Computed values

Crystal	Symmetry	Case	Theory	Remark	Result	measured
IrLa4AsTe2	P2/m, no. 10	-	r²SCAN+rVV10	-	La 5d PDOS at EF (states/eV/La atom) 0.81; La 4f PDOS at EF (states/eV/La atom) 0.074; Ir 5d PDOS at EF (states/eV/Ir atom) 0.16; As 4s PDOS at EF (states/eV/As atom) 0.002; As 4p PDOS at EF (states/eV/As atom) 0.094; Te 5s PDOS at EF (states/eV/Te atom) 0.009	-
Pt7ScGe2	I4/mmm, no. 139	-	r²SCAN	-	enthalpy of formation -0.73 eV atom⁻¹	-
thortveitite (Sc2Si2O7)	C2/m, no. 12	-	HSE06	-	calculated Eg 6.37 eV	-
CuPt-ordered In0.5Ga0.5P	-	-	r²SCAN	signs depend on the cell's orientation	lattice contribution to the linear electro-optic coefficient r33 0.68 pm/V; lattice contribution to the linear electro-optic coefficient r22 -0.62 pm/V; lattice contribution to the linear electro-optic coefficient r51 -0.38 pm/V; lattice contribution to the linear electro-optic coefficient r13 -0.47 pm/V	-
Sc2PtAg	P4/mmm	-	r²SCAN	-	Sc 3d PDOS at EF (states/eV/Sc atom) 0.75; Pt 5d PDOS at EF (states/eV/Pt atom) 0.21; Ag 4d PDOS at EF (states/eV/Ag atom) 0.084	-
Be2CaN2	I4/mcm, no. 140	-	r²SCAN	-	hydrostatic pressure coefficient of the energy gap 25.3 meV/GPa; calculated slope of Eg versus the natural logarithm of volume -2.51 eV; calculated derivative of the smallest direct gap with respect to ln V -2.87 eV; bulk modulus 99.2 GPa	-
Al6CoSr	P4/mmm, no. 123	-	PET-OMat-S (machine-learned potential)	-	compression modulus 67 GPa	-
Cu2CoTi3P6O24	P1, no. 1	-	r²SCAN+U	-	avg. Bader vol. (Cu) 10.6 Å3; avg. Bader vol. (Co) 8.8 Å3; avg. Bader vol. (Ti) 6.8 Å3; avg. Bader vol. (P) 2.8 Å3; avg. Bader vol. (O) 15.1 Å3	-
CrNaRb2OF5	Fmm2, no. 42	-	HSE06	-	calculated Eg^dir 2.65 eV	-
ZnNi6Zr2	C2/m, no. 12	-	r²SCAN	-	G-modulus 75.1 GPa; E 198 GPa; Poisson's ratio ν 0.32; density ρ 8.53 g/cc; bulk modulus 183 GPa; universal elastic anisotropy index 0.41	-
AgBi5Se8	F-43m	-	r²SCAN+rVV10	-	elastic stiffness C11 58.0 GPa; elastic stiffness C12 48.1 GPa; elastic stiffness C44 7.7 GPa	-
zinc blende-type SiC (110)/TiAl (101) interface	-	-	r²SCAN+rVV10	-	metal–substrate distance 1.86 Å	-
GaNbO4	P2/c	-	HSE06	-	calculated Eg^dir 4.80 eV; calculated energy gap including spin-orbit interaction 4.67 eV	-
Ba2HfZrO6	Fm-3m	-	BEEF-vdW	-	volume 15.0 Å3/atom	-
thiospinel V2CuS4	-	double counting: fixed, bands: r2scan, kelvin: 600	r²SCAN+DMFT at 600 K with a fixed double counting, paramagnetic	-	paramagnetic DMFT band gap 0.0 eV; maximum single-axis long-lived local moment of the paramagnetic phase from DMFT 1.12 μ_B; largest unscreened (instantaneous) local moment along one axis within DMFT 2.04 μ_B	V2CuS4 (spinel, Fd-3m): band gap 0 eV (a metal, no gap)
ordered Hf0.5Zr0.5O2	Pc, no. 7	complex of substitutional W on the Hf site and substitutional Sc on the Hf site, modeled as an ordered alloy	r²SCAN	-	metastable (-2/-3) CTL above the VBM 4.24 eV	-
β-Li3AsO4	-	-	r²SCAN	-	u_rms(Li) along a at 298 K 0.103 Å; rms displacement of Li along the b axis at 298 K 0.104 Å; rms displacement of Li along c at 298 K 0.109 Å; u_rms(As) along a at 298 K 0.071 Å; rms displacement of As along the b axis at 298 K 0.070 Å; rms displacement of As along c at 298 K 0.072 Å	-
Ruddlesden-Popper SnBa2O4	I4/mmm, no. 139	shear strain of +1.5% between the [001] and [100] directions	GGA-PBEsol	-	minimum optical phonon frequency ω_min at the Γ point (imaginary modes negative) 86.68 cm^-1	-
FeC6Si2N6	P-3m1, no. 164	-	SOGGA11	doubtful	effective mass of electrons 2.13 m₀	-
C2/c BiVO4(010) on F-43m BN(100)	-	-	r²SCAN+rVV10	-	work of separation per unit area 3.87 J/m^2; minimum distance across the interface d_min 1.47 Å; interface dipole Δ -3.63 eV	-
PtKF6	R-3, no. 148	-	r²SCAN	-	CIE 1976 lightness 44; a* coordinate in CIELAB color space -12; yellowness (b*) 11; metric chroma C*ab 16	-
TaNbC2	R-3m	-	r²SCAN	-	400–700 nm absorption cross section per volume of a sphere in water in the small-particle limit 24 μm²/μm³; 700–1350 nm absorption cross section per volume of a sphere in water in the small-particle limit 4.6 μm²/μm³	-
GaZn2Mn	I4/mmm, no. 139	-	r²SCAN	-	Ga 4p electron count per atom (filled states) 3.1; centre of gravity of the occupied Ga 4p states with respect to the Fermi energy -3.86 eV	-
Pt2KS3	R-3m, no. 166	K vacancy defect, at the allowed chemical potentials that minimize its formation energy	r²SCAN with HSE06 band edges	further charges may be stable	formation energy in the 0 charge state with the Fermi level at the valence band maximum 1.23 eV; formation energy in the -1 charge state with the Fermi level at the valence band maximum 1.42 eV	-
NbY3O7	C2221, no. 20	-	r²SCAN	signs depend on the cell's orientation	electro-optical coefficient r63 -1.14 pm/V; electro-optical coefficient r41 0.80 pm/V; electro-optical coefficient r52 -0.01 pm/V	-
hexagonal Na3Sb	P63/mmc	-	r²SCAN+rVV10 and r²SCAN	-	Frohlich constant for electrons 0.552; conduction-band polaron binding energy 11 meV; e⁻ polaron eff. mass 0.13 m₀; Frohlich coupling strength for holes 1.80; binding energy E_pol of a hole polaron 35 meV; hole polaron effective mass 2.6 m₀	-
ordered Hg0.5Cd0.5Se0.5Te0.5	P-4m2, no. 115	-	Stillinger-Weber (force field)	-	volume 30.8 Å3/atom	-
Ti6GaN4	Cmcm, no. 63	-	r²SCAN	-	compression modulus 214 GPa	-
Fm-3m YSb(100) on P4/nmm PrOCl(001)	-	-	r²SCAN+rVV10	-	minimum distance across the interface d_min 3.03 Å; interface dipole Δ 0.593 eV	-
YSbS3	P21/m	F on S's site, site 2e at 0.81 0.25 0.97, in the growth that favours it most	r²SCAN+rVV10 with HSE06 band edges	-	ΔHf (EF = E_VBM + Eg/2) 0.84 eV	-
RuYbSr2O6	P21/c, no. 14	-	r²SCAN	-	net magnetization 0.00 μ_B/atom	-
Rh2RuFe	P4/mmm, no. 123	-	r²SCAN + SOC	-	Fe orbital moment for magnetization along the c axis 0.048 μ_B	-